{"formula": "Co3Ni2", "sg": "P4/mmm", "case": "+1.5% biaxial strain in the (110) plane", "xc": "HSE03", "D(E) averaged from about 0.2 eV below to about 0.2 eV above E_F [states/eV per atom]": 0.462, "spin polarisation near the Fermi level [%]": -53.78, "largest local spin magnetic moment μ_spin [μB]": 2.128}
{"formula": "GaAl2P2As", "sg": "I-4m2, tetragonal", "xc": "GFN1-xTB (tight binding)", "frequency of the lowest Γ-point optical mode (negative values denote imaginary frequencies) [cm-1]": 77.60}